First-principles data

compound  symmetry  theory  result
KCl  -  DFT (LDA)  unit cell volume (8 atoms) 224.4 Å³
TiFe₂GaC₂  P6₃/mmc  DFT-r2SCAN  unit cell volume (Z = 2) 126.4 Å³; volume per atom 10.53 Å³
Y₂SnAlC  P4/mmm  DFT-r2SCAN  cell volume V 101.5 Å³; number of atoms in the cell 5
Pt2Mg3  P-3m1  PET-OMat-S (machine-learned potential)  conventional cell volume 94.13 Å³; number of atoms in the cell 5
AgCu2Sn  Pm  DFT-PBE  unit cell volume 130.8 Å³; number of atoms in the cell 8
Cs₂TeCl₄Br₂  I4/mmm  DFT-PBEsol  volume of the conventional unit cell 595.1 Å³; number of formula units Z 2; volume per atom 33.06 Å³
Sr₂Bi₂O₂Se₃  C2/m  r2SCAN+rVV10  unit cell volume 436.5 Å³; number of atoms in the cell 18; volume per atom 24.25 Å³
NdRu₂Ge₂  I4/mmm  DFT-r2SCAN  unit cell volume 183.0 Å³; number of formula units Z 2; volume per atom 18.30 Å³